Computed values

compound  symmetry  system  theory  result
rhombohedral In3GaNAs3  R3m  -  PBEsol  calculated band gap 0.0 eV
rhombohedral Ga7P6As  R3  Sn_{Ga} (site 3 of 3), substituted fraction x = 1/14  r2SCAN+D3(BJ)  calculated widest gap near the Fermi level 1.791 eV; calculated gap between filled and empty levels 0.000 eV
Na2HfSeO6  R-3  on the lattice of Na2HfTeO6  MACE-MPA-0 (machine-learned potential)  lowest optical phonon at the zone centre (negative if imaginary) 46.80 cm⁻¹
cubic Bi3Ga5O12  Ia-3d  -  r2SCAN + spin-orbit coupling  valence spin splitting 0.00 meV; valence spin splitting coefficient α 0.00 eV Å; conduction spin splitting 0.00 meV; conduction spin splitting coefficient α 0.00 eV Å
cubic Sr10Al2ClF25  Fd-3m  -  r²SCAN  electrons per atom (filled shells, Al 3p) 0.5; band centre from the valence band top (filled shells, Al 3p) -3.98 eV; electrons per atom (filled shells, Cl 3p) 5.8; band centre from the valence band top (filled shells, Cl 3p) -0.10 eV; electrons per atom (filled shells, F 2p) 5.8; band centre from the valence band top (filled shells, F 2p) -1.93 eV
orthorhombic YMg2Zn10  Fmmm  -  r²SCAN  plasma frequency 5.14 eV; rms Fermi velocity 8.70 ×10⁵ m/s; resistivity times mean free path 17.4 ×10⁻¹⁶ Ω m²; lowest plasma frequency 4.47 eV; highest plasma frequency 6.14 eV; resistivity times mean free path along best axis 12.8 ×10⁻¹⁶ Ω m²
monoclinic Fe3Pd4  C2/m  -  r²SCAN  states at the Fermi level per eV per atom of its element (Fe 3d) 0.61; states at the Fermi level per eV per atom of its element (Pd 4d) 0.24
tetragonal ZnGaAlTe4  I-4  conduction-band electrons  r2SCAN + spin-orbit coupling  highest power factor over relaxation time (with a coefficient of at least 100 microvolt per K, 300 K) 2.5 ×10¹⁰ W/(m K² s); highest power factor over relaxation time (with a coefficient of at least 100 microvolt per K, 600 K) 9.4 ×10¹⁰ W/(m K² s); highest power factor over relaxation time (with a coefficient of at least 100 microvolt per K, 900 K) 28 ×10¹⁰ W/(m K² s)